- AuScGe (F-43m): DFT-HSE06 calculated minimum direct band gap 1.278 eV
- antiperovskite InNi3N, (110) slab, terminated by a half layer of Ni, with NiInN beneath: DFT-r2SCAN change in distance of the outermost Ni atoms from the slab midplane on relaxation -0.36 Å
- C10H6B2N4F4 (C2/m): r²SCAN+rVV10 absolute value of eQV_zz/h at the nitrogen nucleus 3.68 MHz, highest zero-field quadrupole resonance frequency of the N nuclei 3.02 MHz, EFG Vzz (F) 15.0 ×10²¹ V/m², electric field gradient asymmetry η at the fluorine nucleus 0.05
- Al3Li4Ge3O12I (P-43n): DFT-r2SCAN EFG Vzz (Li) 0.102 ×10²¹ V/m², electric field gradient asymmetry η at the lithium nucleus 0.00, absolute value of eQV_zz/h at the lithium nucleus 0.099 MHz, highest zero-field quadrupole resonance frequency of the Li nuclei 0.049 MHz, EFG Vzz (Al) 0.177 ×10²¹ V/m², electric field gradient asymmetry η at the aluminum nucleus 0.00
- amorphous Ge25Se46S29: r²SCAN+rVV10 (remark: a learned potential made the glass; this method failed its lab check; its conductivities tend to be low) vibrational thermal conductivity at 100 K in the Allen–Feldman model 0.122 W m-1 K-1, vibrational thermal conductivity at 150 K in the Allen–Feldman model 0.131 W m-1 K-1, vibrational thermal conductivity at 200 K in the Allen–Feldman model 0.136 W m-1 K-1, vibrational thermal conductivity at 250 K in the Allen–Feldman model 0.138 W m-1 K-1, vibrational thermal conductivity at 400 K in the Allen–Feldman model 0.141 W m-1 K-1, vibrational thermal conductivity at 500 K in the Allen–Feldman model 0.141 W m-1 K-1
- Mn2PbCsCl8 (P-3): r²SCAN+U+rVV10 opposite-spin valence band edge below the VBM 0.23 eV, CBM offset between the two spin channels 4.00 eV
- La3PtO7 (Cmcm): DFT-r2SCAN occupation n_2p per O atom 4.7, O 2p-band center vs. EF (occupied states) -2.27 eV
- SnBeAg2S4 (I-4), Sn_Ag, Wyckoff site 2c, atomic coordinates 0, 0.5, 0.25: DFT-HSE06 (+3/+2) defect level above the top of the valence band 0.22 eV, (+3/+2) defect level below the bottom of the conduction band 1.85 eV, (+2/+1) defect level above the top of the valence band 0.34 eV, (+2/+1) defect level below the bottom of the conduction band 1.73 eV, (+1/-1) defect level above the top of the valence band 1.90 eV, (+1/-1) defect level below the bottom of the conduction band 0.17 eV